Calculated properties

formula, space group, functional, result
Nb3MoC2N2, "P3m1, #156", PBEsol, conventional cell volume (8 atoms) 85.60 Å³; volume per atom 10.70 Å³
Y6Ca2SbSe7, "P63/mmc, #194", r²SCAN, unit cell volume (32 atoms) 805.4 Å³